Computed values

| Compound | Symmetry | Case | Method | Remark | Result |
|---|---|---|---|---|---|
| Mg<sub>2</sub>Sn (111) with a SiO<sub>2</sub> (101) (P4<sub>1</sub>2<sub>1</sub>2) overlayer | - | - | r²SCAN+rVV10 | - | work of separation 1.86 J/m²; shortest distance across 2.02 Å; interface dipole 1.84 eV |
| PtS2 on WS2 | - | - | r²SCAN+rVV10 with HSE06 band edges | - | electron barrier from the lower sheet into the upper -0.454 eV |
| Mg<sub>2</sub>AgAl | Pmmm | - | DFT (r2SCAN) | - | nearest neighbours (Mg–Ag) 2.89 Å; nearest neighbours (Mg–Al) 2.93 Å |
| In3SbTe2 | Immm | at 2 GPa | DFT (r2SCAN) | - | volume 28 Å³ per atom |
| Mg<sub>2</sub>V<sub>4</sub>O<sub>9</sub> | Cc | - | r²SCAN+U | - | largest atomic moment 1.42 μB; magnetisation 0.47 T; lead of parallel spins over the best other order 17 meV per magnetic atom |
| ordered BaAgSb<sub>0.5</sub>P<sub>0.5</sub> | P-6m2 | at a temperature of 600 K | r²SCAN+rVV10 | These force constants put the top of the spectrum at 240 cm⁻¹, where frozen waves give 228, so the fit is doubtful | lattice thermal conductivity 0.89 W/(m K); isotopically pure lattice thermal conductivity 0.89 W/(m K); lattice thermal conductivity in 100 nm grains 0.77 W/(m K); lattice thermal diffusivity 0.62 mm²/s; isochoric heat capacity 1.44 MJ/(m³ K); heat capacity weighted anharmonic linewidth percent of frequency 5.2 |
| ordered CuGa<sub>0.5</sub>Al<sub>0.5</sub>SeS | C2 | valence-band holes | r²SCAN with spin–orbit coupling | - | Seebeck coefficient at 900 K (doping 1e+18 per cm³) 773 μV/K; Seebeck coefficient at 900 K (doping 1e+19 per cm³) 578 μV/K; Seebeck coefficient at 900 K (doping 1e+20 per cm³) 382 μV/K; Seebeck coefficient at 900 K (doping 1e+21 per cm³) 200 μV/K |
| Zr<sub>2</sub>V<sub>4</sub>Fe<sub>3</sub>C<sub>3</sub> | C2/c | - | DFT (r2SCAN) | - | nearest neighbours (V–C) 1.99 Å; nearest neighbours (Zr–C) 2.32 Å; nearest neighbours (Fe–Fe) 2.58 Å |